Simulation summary

| Crystal | Symmetry | Case | Functional | Total magnetic moment per atom [μB/atom] |
|---|---|---|---|---|
| ZnCdAsI | Pna2$_{1}$, no. 33 | - | r²SCANh | 0.0 |
| FeGe2 | I4/mcm | +3% uniaxial strain along [100], other dimensions held | PBEsol | 0.4 |
| (NO2)RuF6 | Cmmm | - | r²SCAN+rVV10 | 0.0 |
| Pb$_{4}$AgRb$_{3}$ | Pmmn, no. 59 | - | r²SCAN | 0.0 |
| V$_{3}$GaK$_{2}$O$_{10}$ | Pna2$_{1}$, no. 33 | - | r²SCAN+U | 0.0 |
| NiV2Te5 | Cmcm | - | r²SCAN+rVV10 | 0.0 |
| NiLiAsO$_{4}$ | Pnma, no. 62 | - | r²SCAN+U | 0.0 |
| OsSbS | Pbca, no. 61 | - | r²SCAN+rVV10 | 0.0 |
| monoclinic AgMnF4·4H2O | P21/m, No. 11 | - | r²SCAN+U+rVV10 | 0.2 |
| Zn$_{2}$CdP$_{2}$ | P$\bar{3}$m1, no. 164 | - | r²SCAN | 0.0 |
| Ti$_{2}$SrBaO$_{6}$ | I4mm, no. 107 | - | HSE06 | 0.0 |
| SnIrCoMn | Pmmm, no. 47 | - | PBEsol+SOC | 1.1 |